First-principles data

Ag2CdSiTe4 (I-42m) by PET-MAD-S 1.6+D3(BJ) (machine-learned potential) => lowest optical-branch frequency at the BZ center (negative for an imaginary mode) 30.85 cm⁻¹
monoclinic Cl4CrLi2 (C2/m) by r²SCAN+U => effective electron mass in the b direction 2.0 m0, electron effective mass at 20° from [101] 2.1 m0, electron effective mass at 17° from [10−1] 32 m0
tetragonal CaIn5Mn (P4/mmm) by r²SCAN => modulus of rigidity (G) 24.7 GPa, modulus of elasticity in tension 63.0 GPa, Poisson coefficient 0.27, crystallographic density Dx 6.52 g/cm³, hydrostatic bulk modulus 45.8 GPa, A^U 0.27
orthorhombic Au5CuZn6 (Immm) by r²SCAN => E_f -0.19 eV/atom
tetragonal CaWO4(101) on hexagonal GaN(10-10) by r²SCAN+rVV10 => work of separation per unit area 0.946 J/m², shortest interatomic distance across the interface 1.94 Å, interface dipole (ID) -1.48 eV
orthorhombic Ir2Rh (Immm) by r²SCAN => bulk modulus B0 349 GPa
cubic GaLiMn2 (F-43m) by r²SCAN => net magnetic moment μ 0.05 μB per atom
orthorhombic Al2Si2Sr (Pnma) by r²SCAN => electric field gradient Vzz at Sr -2.35 ×10²¹ V/m², strontium electric field gradient (EFG) asymmetry parameter 0.68, abs(CQ) for Sr 17.3 MHz, max. NQR freq. (Sr) 2.78 MHz
monoclinic Cu3RbS2 (C2/m) by r²SCAN => me* 0.31 m0
dolomite-type barium titanium borate by r²SCAN => highest polar LO phonon frequency 1404 cm⁻¹
CuPt-ordered AsGa2P (R3m) by r²SCAN shifted to the HSE06 gap => RI (long-wavelength limit) 3.11, ε_inf 9.66, index of refraction n for 589 nm light 3.55, optical anisotropy Δn in the long-wavelength limit 0.002, 589 nm birefringence 0.024, threshold energy for direct absorption of 1 per micrometer 2.09 eV
Cr3Si-type GeV3, (211) surface plane by r²SCAN => workfunction 3.99 eV
orthorhombic CdCu2S2SnTe2 (Fmm2), Al-for-Sn substitution by HSE => transition level ε(0/1-) measured from the VBM 0.03 eV, transition level ε(0/1-) measured down from the CBM 0.53 eV
CaNiRhP2 (I4/mmm) by r²SCAN => partial DOS of Ca 3d states at EF per eV and Ca atom 0.12, partial DOS of Ni 3d states at EF per eV and Ni atom 0.29, partial DOS of Rh 4d states at EF per eV and Rh atom 0.28, partial DOS of P 3p states at EF per eV and P atom 0.20
tetragonal CIn2Nb2Ti4 (I4/mmm) by r²SCAN => electric field gradient Vzz at Ti -8.30 ×10²¹ V/m², titanium electric field gradient (EFG) asymmetry parameter 0.04, abs(CQ) for Ti 49.6 MHz, max. NQR freq. (Ti) 10.6 MHz, electric field gradient Vzz at Nb -16.9 ×10²¹ V/m², niobium electric field gradient (EFG) asymmetry parameter 0.00
LaRu2PN (Cmcm) by r²SCAN => partial DOS of La 5d states at EF per eV and La atom 0.27, partial DOS of La 4f states at EF per eV and La atom 0.14, partial DOS of Ru 4d states at EF per eV and Ru atom 0.94, partial DOS of P 3p states at EF per eV and P atom 0.13, partial DOS of N 2p states at EF per eV and N atom 0.35
amorphous Mo3W2 by r²SCAN (remark: a learned potential made the glass; some cells are partly ordered; this method failed its lab check) => total thermal conductivity k (100 K) 2.70 W/m·K, total thermal conductivity k (150 K) 3.90 W/m·K, total thermal conductivity k (200 K) 5.06 W/m·K, total thermal conductivity k (250 K) 6.22 W/m·K, total thermal conductivity k (400 K) 9.68 W/m·K, total thermal conductivity k (500 K) 12.0 W/m·K
LuAu2 (I4/mmm) by LAK => E_f -0.83 eV/atom
trigonal Co2Zn (P-3m1), double counting: fixed, kelvin: 600 by PBEsol+DMFT at 600 K with a fixed double counting => magnetic-ion contribution to the states at the poorer edge of the DMFT gap (0 if there is no gap or a wide band sets it) 0.00 %
orthorhombic CrGaMgS4 (Imma) by r²SCAN => Neel temperature 76 K, TMF 130 K, asymptotic Curie temperature 38 K, energy width of the spin-wave spectrum 41 meV, spin-wave velocity vsw (maximum) 6.1 km s⁻¹, slowest spin-wave velocity vsw 3.7 km s⁻¹
monoclinic Au3BiSb2Sn6 (C2/m), ε_[001] = +1.5%, uniaxial by HISS => computed band-gap energy 0.00 eV
alpha-tin monoxide by r²SCAN+rVV10 (remark: with spin-orbit coupling) => energy above the convex hull of competing phases 45 meV per atom
tetragonal CuTi2 (I4/mmm), (103) surface plane by r²SCAN => surface energy per unit area 2.09 J/m²
HgZn3Se4 (P-43m), on the lattice of HgZn3S4 by LDA => computed Eg^dir 0.913 eV
211 MAX phase AlCTi2 by SCAN (remark: without LO-TO splitting) => highest phonon wavenumber at q = 0 (without LO–TO splitting) 662 cm⁻¹
TaNi4Pt (F-43m) by r²SCAN => reflectivity at 450 nm 56 %, reflectivity at 550 nm 57 %, reflectivity at 633 nm 61 %, reflectivity at 650 nm 62 %
rock salt neodymium bismuthide by r²SCAN+rVV10 => density of electronic states at εF 0.12 per eV per atom
monoclinic InNa2NiO4 (P2/m) by r²SCAN+U => mean Bader atomic volume of sodium 7.7 Å3, mean Bader atomic volume of nickel 8.3 Å3, mean Bader atomic volume of indium 11.5 Å3, mean Bader atomic volume of oxygen 13.5 Å3
FeIr4Zn, film with its surfaces parallel to the (110) planes, with a thickness of about 8 Å by LDA (remark: not the ground state) => density of states within about 0.2 eV of the Fermi energy 1.221 states/eV per atom, spin polarization near the Fermi level -0.73 %, max. atomic spin moment ms 2.625 μ_B
B2Al4AsSb5 (P3m1) by vdW-DF3-opt1 => lowest optical-branch frequency at the BZ center (negative for an imaginary mode) 32.65 cm⁻¹
C15H10N4 (P-1) by r²SCAN+rVV10 => elastic stiffness C44 2.3 GPa, elastic stiffness C55 6.1 GPa, elastic stiffness C66 2.1 GPa, elastic stiffness C14 0.7 GPa, elastic stiffness C15 -0.5 GPa, elastic stiffness C16 -0.4 GPa
hexagonal InNbTi (P6_3/mmc) by r²SCAN (remark: metallic, and in good metals electrons carry most of the heat) => Pugh's ductility index (B/G) 2.09, speed of sound (longitudinal) 5.42 km s⁻¹, shear wave velocity 2.93 km s⁻¹, average elastic wave velocity vm 3.27 km s⁻¹, Debye temperature θD 369 K, glass limit of κ_lat 0.90 W/m·K